{"compound": "Ta5NbW6", "space_group": "Immm", "method": "PBEsol", "cell volume V (24 atoms) [Å³]": 396.1, "volume per atom [Å³]": 16.50}
{"compound": "orthorhombic La6CuIn5", "space_group": "Cmmm", "method": "r2SCAN", "cell volume V [Å³]": 723.6, "number of formula units Z": 2}
{"compound": "trigonal WMoSi2P6", "space_group": "P-3m1", "method": "rev-vdW-DF2", "cell volume V [Å³]": 358.2, "number of formula units Z": 2, "volume per atom [Å³]": 17.91}
{"compound": "trigonal BiAuTe", "space_group": "P3m1", "method": "r2SCAN+rVV10", "cell volume V [Å³]": 80.34, "number of atoms in the cell": 3, "volume per atom [Å³]": 26.78}
{"compound": "Pt4Cu", "space_group": "I4/mmm", "method": "BEEF-vdW", "cell volume V (Z = 2) [Å³]": 152.3, "volume per atom [Å³]": 15.23}
{"compound": "C15 ZrMo2", "space_group": "Fd-3m", "method": "HSEsol", "cell volume V (24 atoms) [Å³]": 424.1}
{"compound": "monoclinic Nb2Te3", "space_group": "C2/m", "method": "r2SCAN+rVV10", "cell volume V [Å³]": 495.6, "number of atoms in the cell": 20, "volume per atom [Å³]": 24.78}
{"compound": "monoclinic Cd2Zn2STe3", "space_group": "Pm", "method": "PET-OMat-S (machine-learned potential)", "cell volume V [Å³]": 242.8, "number of atoms in the cell": 8}
{"compound": "Rb4KH5", "space_group": "R-3m", "method": "PET-MAD-S 1.6+D3(BJ) (machine-learned potential)", "cell volume V (hexagonal axes, 30 atoms) [Å³]": 751.3}
{"compound": "cubic RhNiZn2", "space_group": "Fm-3m", "method": "r2SCAN", "cell volume V [Å³]": 200.6, "number of formula units Z": 4}
{"compound": "VWC2", "space_group": "R-3m", "method": "PBEsol", "cell volume V (hexagonal axes) [Å³]": 114.6, "number of atoms in the cell": 12, "volume per atom [Å³]": 9.550}
{"compound": "tetragonal Cu2CaGeTe4", "space_group": "I-42m", "method": "PET-OMAD-S (machine-learned potential)", "cell volume V (16 atoms) [Å³]": 472.8}
{"compound": "tetragonal Sr2Pt3CuSi4", "space_group": "P-4m2", "method": "r2SCAN", "cell volume V (10 atoms) [Å³]": 181.2}
{"compound": "tetragonal LaIr2Zn2B", "space_group": "P4/mmm", "method": "HSE06", "cell volume V [Å³]": 98.72, "number of atoms in the cell": 6}
{"compound": "crednerite CuMnO2", "method": "r2SCAN", "cell volume V [Å³]": 91.60, "number of formula units Z": 2}
{"compound": "orthorhombic Th2OsH3O2", "space_group": "Immm", "method": "r2SCAN+rVV10", "cell volume V [Å³]": 194.9, "number of formula units Z": 2}